According to DFT (r2SCAN), LaMg2Pd in No. 63 has a phonon-limited resistivity at 300 K of 42.0 μΩ cm.

At the DFT (r2SCAN) level, BIr2Rh4Zr2 in No. 139 shows an interband ε2 (3 eV) of 27 and an interband ε2 (5 eV) of 11.

According to DFT (r2SCAN), GdInPt2 in No. 194 has a states at the Fermi level per eV per atom of its element (Gd 5d) of 0.53, a states at the Fermi level per eV per atom of its element (Gd 4f) of 0.025, a states at the Fermi level per eV per atom of its element (Pt 5d) of 0.20, a states at the Fermi level per eV per atom of its element (In 5s) of 0.053 and a states at the Fermi level per eV per atom of its element (In 5p) of 0.62.

At the DFT (r2SCAN) level, cubic Laves phase DyMn2 shows a shear modulus of 45.2 GPa, a Young's modulus of 107 GPa, a Poisson ratio of 0.18, a density of 7.58 g/cm³, a hydrostatic bulk modulus of 56.5 GPa and a universal anisotropy index of 0.02. In experiments on it, the bulk modulus is 63.2 GPa (C15).

According to DFT (r2SCAN), InVZn2 in No. 123 has a field gradient Vzz (V) of 1.22 ×10²¹ V/m², a field gradient's asymmetry (V) of 0.00, a quadrupole coupling size (V) of 1.53 MHz, a highest NQR line (V) of 0.328 MHz, a field gradient Vzz (Zn) of 3.23 ×10²¹ V/m² and a field gradient's asymmetry (Zn) of 0.60.

At the r2SCAN+rVV10 level, a cubic SrMg(110)/orthorhombic Co2Si(100) junction shows a work of separation of 2.75 J/m², a shortest distance across of 2.59 Å and a contact potential of -1.88 eV.

At the r2SCAN+rVV10 level, As2Si in No. 12 shows a mean Bader basin volume (Si) of 13.9 Å³ and a mean Bader basin volume (As) of 28.6 Å³.

According to PBEsol+DMFT at 600 K with J = 0.71 eV and a fixed double counting, B2MnMoNb in No. 127 (j: 0.71, double counting: fixed, kelvin: 600) has a magnetic ions' share of the states at the poorer edge of the gap by DMFT, taken as 0 if there is no gap or a wide band sets it of 0.00 %.

According to DFT (r2SCAN), the (02-21) surface of Ca7GeO38Ta12 in No. 146 has a surface energy of 0.91 J/m2.

According to HSE06 + spin-orbit coupling, n-type carriers in CuIn3P2Te2 in No. 115 has a highest power factor over relaxation time (with a coefficient of at least 100 microvolt per K, 300 K) of 1.1 ×10¹⁰ W/(m K² s) and a highest power factor over relaxation time (with a coefficient of at least 100 microvolt per K, 600 K) of 3.0 ×10¹⁰ W/(m K² s).

According to DFT (r2SCAN), InSr2Zn2 in No. 65 has an electrons per atom (filled shells, Zn 3d) of 10, a band centre from the Fermi level (filled shells, Zn 3d) of -7.42 eV, an electrons per atom (filled shells, In 5s) of 1.7, a band centre from the Fermi level (filled shells, In 5s) of -5.12 eV, an electrons per atom (filled shells, In 5p) of 3.1 and a band centre from the Fermi level (filled shells, In 5p) of -1.26 eV.

At the DFT (r2SCAN) level, the (101) surface of tetragonal O3SrZr (terminated by half a plane of SrO, with O beneath, from the bulk band edges) shows a surface ionization energy of 6.56 eV.